First-principles data

Crystal, Case, Functional, Remark, "Unrelaxed charge transition level from E_VBM, 0 → -1 in the 0 geometry [eV]", "Vertical charge transition level below the CBM, charge 0 to -1 [eV]", "Unrelaxed charge transition level from E_VBM, -1 → 0 in the -1 geometry [eV]", "Vertical charge transition level below the CBM, charge -1 to 0 [eV]"
melt-quenched amorphous HfO₂, "Re on the Hf site, mean over sites", hybrid DFT (HSE06), this method missed its lab check; a learned potential made the glass, 4.97, 0.65, 2.28, 3.33